DFT results

PW91 predicts that LiZn in Pmma (remark: doubtful: it includes the strain energy of another functional's geometry) has an energy of mixing from Li and Zn in the P63/mmc structure of -200.6 meV/atom.